Calculated properties

Crystal & Space group & Functional & Result \\
\hline
NbWMoC3 & Amm2 & PBE & unit cell volume 129.5 Å³; number of atoms in the cell 12 \\
In2Ga2PSb3 & P3m1 & SevenNet-0 (machine-learned potential) & volume of the unit cell 246.1 Å³; number of atoms in the cell 8 \\
ZnCd5S4Se2 & Cm & r²SCAN & conventional cell volume (Z = 2) 611.1 Å³; volume per atom 25.46 Å³ \\
LiRh & P$\bar{6}$m2 & PBE & unit-cell volume (2 atoms) 26.78 Å³ \\
starovaite (KCu$_5$V$_3$O$_{13}$) & - & r2SCAN+U & unit cell volume (44 atoms) 529.8 Å³ \\
Mg2STe & R3m & PBEsol & unit cell volume (hexagonal axes, 12 atoms) 330.5 Å³ \\
NiSnN$_2$ & P3m1 & BLYP & volume of the unit cell (Z = 1) 55.45 Å³ \\
Ti & Fm-3m & EAM (force field) & unit cell volume (4 atoms) 71.69 Å³; volume per atom 17.92 Å³ \\